First-principles data

Calculations on Rb3AuSe2 (R-3c) with r²SCAN+rVV10 yield an energy above hull (E$_{hull}$) of 0.0 meV/atom, a cohesive energy of 3.04 eV/atom, a mass density of 4.43 g/cm3 and an energy of formation including the spin-orbit interaction of -1.079 eV/atom.
With r²SCAN+rVV10, we obtain for Cs$_{2}$Li$_{2}$SnCl$_{6}$ (C2/m) an energy above hull (E$_{hull}$) of 74 meV/atom, a cohesive energy of 3.38 eV/atom, a mass density of 3.02 g/cm3 and an energy of formation including the spin-orbit interaction of -1.906 eV/atom.
With r²SCAN+rVV10, we obtain for RbNaTl$_{2}$Cl$_{8}$ (I$\bar{4}$) an energy above hull (E$_{hull}$) of 26 meV/atom, a cohesive energy of 2.80 eV/atom, a mass density of 3.84 g/cm3 and an energy of formation including the spin-orbit interaction of -1.357 eV/atom.
Calculations on LaAgOS (lanthanum silver oxysulfide) (Pcca) with DFT-r2SCAN yield an energy above hull (E$_{hull}$) of 0.0 meV/atom, a cohesive energy of 5.38 eV/atom and a mass density of 6.33 g/cm3. Measurements on LaAgOS (P4/nmm) find a density of 6.3 g/cm³ (directly measured, not from X-ray cell, measured density).
Calculations on Rb$_{2}$SnI$_{3}$Br (Immm) with r²SCAN+rVV10 yield an energy above hull (E$_{hull}$) of 54 meV/atom, a cohesive energy of 2.81 eV/atom, a mass density of 3.88 g/cm3 and an energy of formation including the spin-orbit interaction of -1.233 eV/atom.
With r²SCAN+rVV10, we obtain for SiTe$_{2}$ (silicon ditelluride) (P2$_{1}$/c) an energy above hull (E$_{hull}$) of 9 meV/atom, a cohesive energy of 3.35 eV/atom, a mass density of 4.62 g/cm3 and an energy of formation including the spin-orbit interaction of -0.065 eV/atom. In the lab, SiTe2 (CdI2 type, P-3m1) shows a density of 4.39 g/cm³ (pycnometry).
Calculations on AgFeCl$_{5}$ (C2/c) with r²SCAN+U+rVV10 yield an energy above hull (E$_{hull}$) of 66 meV/atom and a mass density of 3.08 g/cm3.
Calculations on Cs2OsBr2F4 (Fmmm) with r²SCAN+rVV10 yield an energy above hull (E$_{hull}$) of 27 meV/atom, a cohesive energy of 3.92 eV/atom, a mass density of 5.38 g/cm3 and an energy of formation including the spin-orbit interaction of -2.080 eV/atom.
With r²SCAN+rVV10, we obtain for C$_{6}$H$_{16}$Cl$_{4}$N$_{2}$Pb (P2$_{1}$/c) an energy above hull (E$_{hull}$) of 142 meV/atom, a cohesive energy of 3.89 eV/atom, a mass density of 2.28 g/cm3 and an energy of formation including the spin-orbit interaction of -0.380 eV/atom.
Calculations on LiFe$_{2}$Br$_{6}$ (C2/c) with r²SCAN+U+rVV10 yield an energy above hull (E$_{hull}$) of 75 meV/atom and a mass density of 3.66 g/cm3.
Calculations on CsCeIn2I6 (R3) with r²SCAN+U yield an energy above hull (E$_{hull}$) of 39 meV/atom and a mass density of 4.09 g/cm3.
With r²SCAN+rVV10, we obtain for GdTbAg$_{2}$Te$_{4}$ (Cmm2) (remark: 4f levels left out) an energy above hull (E$_{hull}$) of 0.0 meV/atom, a mass density of 7.32 g/cm3 and a M$_{tot}$ (excl. Tb 4f) of 0.00 μB per formula unit.
With r²SCAN+U, we obtain for Co2(SO4)3 (R-3c) an energy above hull (E$_{hull}$) of 42 meV/atom and a mass density of 3.09 g/cm3.
Calculations on Rb$_{2}$MgZnCl$_{6}$ (R$\bar{3}$m) with r²SCAN+rVV10 yield an energy above hull (E$_{hull}$) of 11 meV/atom, a cohesive energy of 3.36 eV/atom and a mass density of 3.18 g/cm3.
Calculations on Fr2TlCoF6 (Immm) with r²SCAN+U yield an energy above hull (E$_{hull}$) of 17 meV/atom, a mass density of 6.91 g/cm3 and an energy of formation including the spin-orbit interaction of -2.484 eV/atom.
Calculations on Ra$_{2}$FePuO$_{6}$ (Fm$\bar{3}$m) with r²SCAN+U yield an energy above hull (E$_{hull}$) of 0.0 meV/atom, a mass density of 9.40 g/cm3 and an energy of formation including the spin-orbit interaction of -2.851 eV/atom.
With DFT-r2SCAN, we obtain for BaTeF$_{6}$ (P2$_{1}$/c) an energy above hull (E$_{hull}$) of 0.0 meV/atom, a cohesive energy of 4.22 eV/atom, a mass density of 4.98 g/cm3 and an energy of formation including the spin-orbit interaction of -3.013 eV/atom.
With DFT-r2SCAN, we obtain for Na$_{3}$O(OH) (Ima2) an energy above hull (E$_{hull}$) of 60 meV/atom, a cohesive energy of 3.21 eV/atom and a mass density of 2.04 g/cm3.
With r²SCAN+rVV10, we obtain for C$_{14}$N$_{4}$Cl$_{4}$F$_{6}$ (P$\bar{1}$) an energy above hull (E$_{hull}$) of 135 meV/atom, a cohesive energy of 5.39 eV/atom and a mass density of 2.16 g/cm3.
Calculations on CuMgV$_{2}$O$_{7}$ (P2/c) with r²SCAN+U yield an energy above hull (E$_{hull}$) of 10 meV/atom and a mass density of 3.68 g/cm3.
With r²SCAN+rVV10, we obtain for C13H14BrNO (P21) an energy above hull (E$_{hull}$) of 210 meV/atom, a cohesive energy of 4.84 eV/atom and a mass density of 1.60 g/cm3.
With r²SCAN+rVV10, we obtain for Li$_{2}$NpSnBr$_{8}$ (P$\bar{1}$) an energy above hull (E$_{hull}$) of 62 meV/atom, a cohesive energy of 3.39 eV/atom, a mass density of 4.51 g/cm3 and an energy of formation including the spin-orbit interaction of -1.428 eV/atom.
Calculations on δ′-SrSiO3 (P21/c) with DFT-r2SCAN yield an energy above hull (E$_{hull}$) of 26 meV/atom, a cohesive energy of 6.24 eV/atom and a mass density of 3.98 g/cm3. As measured, SrSiO3 (monoclinic, C2/c) has a density of 3.65 g/cm³.
Calculations on K$_{2}$Ac$_{2}$NpS$_{6}$ (C2/m) with r²SCAN+rVV10 yield an energy above hull (E$_{hull}$) of 85 meV/atom, a cohesive energy of 5.05 eV/atom, a mass density of 4.57 g/cm3 and an energy of formation including the spin-orbit interaction of -2.054 eV/atom.
With r²SCAN+U, we obtain for MnCO3 (manganese(II) carbonate) (P2/c) an energy above hull (E$_{hull}$) of 35 meV/atom and a mass density of 3.56 g/cm3. In experiments on MnCO3 (rhombohedral, R-3c), the density is 3.7 g/cm³ (single crystal).
Calculations on SrAg$_{2}$TeO$_{6}$ (P2$_{1}$/c) with DFT-r2SCAN yield an energy above hull (E$_{hull}$) of 76 meV/atom, a cohesive energy of 3.85 eV/atom, a mass density of 6.43 g/cm3 and an energy of formation including the spin-orbit interaction of -1.158 eV/atom.
With DFT-r2SCAN, we obtain for AgNbMoO6 (P-31c) an energy above hull (E$_{hull}$) of 87 meV/atom, a cohesive energy of 5.57 eV/atom and a mass density of 5.61 g/cm3.
With DFT-r2SCAN, we obtain for SrCa$_{2}$Ti$_{2}$O$_{7}$ (P4$_{2}$/mnm) an energy above hull (E$_{hull}$) of 10 meV/atom, a cohesive energy of 6.34 eV/atom and a mass density of 4.26 g/cm3.
Calculations on Na2PdO2 (Immm) with DFT-r2SCAN yield an energy above hull (E$_{hull}$) of 0.0 meV/atom, a cohesive energy of 3.62 eV/atom and a mass density of 4.55 g/cm3. Experimentally, Na2PdO2 (orthorhombic) has a density of 4.6 g/cm³ (X-ray density, X-ray diffraction).
With DFT-r2SCAN, we obtain for Sr$_{4}$Rh$_{2}$ZrO$_{9}$ (P321) an energy above hull (E$_{hull}$) of 0.0 meV/atom, a cohesive energy of 5.69 eV/atom and a mass density of 5.94 g/cm3.
With r²SCAN+U, we obtain for Rb2VF5 (P4/mmm) an energy above hull (E$_{hull}$) of 0.0 meV/atom and a mass density of 3.46 g/cm3.
Calculations on α-P3N5 (C2/c) with DFT-r2SCAN yield an energy above hull (E$_{hull}$) of 0.0 meV/atom, a cohesive energy of 4.68 eV/atom and a mass density of 2.74 g/cm3. In experiments on P3N5 (phase not stated), the density is 2.77 g/cm³ (crystal or theoretical maximum density).